Simulation summary

When Sr2ScWO6 in P-1, #2 is calculated with r²SCAN+U shifted to the HSE06 gap, the n_∞ is 2.19, the optical permittivity ε_opt is 4.80, the n(589 nm) is 2.32, the optical birefringence (λ → ∞) is 0.038, the Δn at 589 nm is 0.139 and the threshold energy for direct absorption of 1 per micrometer is 2.47 eV.
When Zr3CN2 in P-3m1, #164 is calculated with LDA, the average volume per atom is 12 Å³ per atom.
When magnesium aluminate (110) [Fd-3m] deposited on indium phosphide (110) [F-43m] is calculated with r²SCAN+rVV10 with HSE06 band edges, the VBO (MgAl2O4 relative to InP) is -3.41 eV and the CBO (MgAl2O4 relative to InP) is 2.48 eV.
We ran r²SCAN+U on MnPaReO6 in P-31c, #163 and found that its CBM effective mass is 7.40 m_0.
We ran r²SCAN shifted to the HSE06 gap on PdCrO4 in Cmcm, #63 and found that its computed absorption onset relative to the band gap is 0.26 eV, its threshold energy for direct absorption of 10 per micrometer is 2.16 eV, its α at 589 nm (direct transitions only) is 0.00 per μm and its η_max of an ideal 0.5 μm thick solar cell (direct transitions only) is 17.1 %.
We ran r²SCAN on Fe3B4 in Immm, #71 and found that its formation energy from the elements is -0.2 eV/atom.
We ran r²SCAN on TiRuOsSi in F-43m, #216 and found that its formation energy from the elements is -0.8 eV/atom.
We ran r²SCAN+rVV10 on Rb3LiPa3S8 in R-3m, #166 and found that its basal-plane hole effective mass is 7.5 m_0.
We ran HSE06+SOC on aluminum nitride/Ga0.5625Al0.4375N (substrate: AlN(0001)) and found that its CBO (Ga0.5625Al0.4375N relative to AlN) is -0.895 eV, its computed bandgap of AlN is 5.636 eV and its computed bandgap of Ga0.5625Al0.4375N is 4.265 eV.
When In3Ga2AsSb4 in R3m is calculated with GGA-PBEsol, the average volume per atom is 31 Å³ per atom.
When the 121Sb Mössbauer spectrum of NH4SbF6 in C2/c, #15 is calculated with r²SCAN+rVV10, the Sb isomer shift δ (vs. InSb) is 9.93 mm/s, the Sb quadrupole interaction eQV_zz is 1.09 mm/s, the electric field gradient V_zz at Sb is -2.49 ×10²¹ V/m² and the η of the EFG at Sb is 0.70.
We ran HSE12 on the neutral point defect V_S (next to 5 Ca and 1 Sr) in ordered Sr0.2Ca0.8S in C2/m, #12 (30-atom cell) and found that its computed largest eigenvalue gap in the neighborhood of the Fermi level is 2.535 eV and its computed HOMO-LUMO gap is 1.246 eV.
We ran r²SCAN on Ti2FeIr2PdAl2 in P-4m2, #115 (+1% biaxial strain in the (001) plane) and found that its average DOS within approximately ±0.2 eV of the Fermi level is 0.430 states/eV per atom, its DOS spin polarization near E_F is 25.65 %, its largest atomic spin magnetic moment is 1.672 μB, its strain energy per atom is 1.088 meV per atom and its average in-plane stress (tensile positive) is 0.805 GPa.
When Cu2SiS3 in Fdd2, #43 is calculated with r²SCAN, the electron density-of-states effective mass is 0.31 m_0, the conduction-band effective DOS at 300 K is 4.3e+18 per cm³, the energy separation to the next conduction band is 0.30 eV, the effective mass (holes) is 1.1 m_0, the m*_DOS,h is 1.0 m_0 and the hole effective density of states (Nv) at 300 K is 2.6e+19 per cm³.
When Nb2IrTe6 in C2/m, #12 is calculated with r²SCAN+rVV10, the plasma frequency ω_p is 2.73 eV, the Fermi velocity v_F (rms) is 4.03 ×10⁵ m/s, the ρ_0 × λ is 27.8 ×10⁻¹⁶ Ω m², the min. plasma freq. is 1.55 eV, the largest principal value of ω_p is 3.94 eV and the electrical resistivity times electron mean free path (ρ·λ) for transport along the best axis is 13.8 ×10⁻¹⁶ Ω m².
When barium tetraborate in Pmn21, #31 (at 600 K) is calculated with r²SCAN, the 50% quantile of the κ_L-weighted phonon frequency distribution is 79 cm⁻¹ and the 90% quantile of the κ_L-weighted phonon frequency distribution is 443 cm⁻¹.
We ran r²SCAN+rVV10 on Ba2AuSnSe5 in Cmc21, #36 and found that its electric field gradient V_zz at Sn is -6.79 ×10²¹ V/m² and its η of the EFG at Sn is 0.34.
We ran r²SCAN on Ti2Ni9Al in P4/mmm and found that its magnitude of e²qQ/h at the Al site is 0.143 MHz and its frequency of the uppermost Al NQR line is 0.043 MHz.
When Mn2Ga2Ge in P-3m1, #164 is calculated with SevenNet-0 (machine-learned potential), the formation energy from the elements is -0.2 eV/atom.
We ran r²SCAN with HSE06 band edges on interstitial Cu in Cu6As4S9 in P1 and found that its (+/−) CTL above the VBM is 0.52 eV and its (+/−) CTL below the CBM is 0.59 eV.
When SrGa2Se2Te2 in Cccm, #66 (on the lattice of BaGa2Se2Te2) is calculated with r²SCAN, the computed E_g is 1.5 eV.
When Hf5Te in C2/m is calculated with rev-vdW-DF2 (remark: doubtful: it includes the strain energy of another functional's geometry), the formation energy from the elements is -0.1 eV/atom.
We ran SCAN on Na2TlInI4 in Imma, #74 and found that its computed lowest direct band-gap energy E_dir is 3.051 eV.
When MgZn2S3 in Cmc21 is calculated with r²SCAN, the E_hull is 17 meV per atom, the cohesive energy of the solid is 3.45 eV/atom and the density is 3.37 g/cc.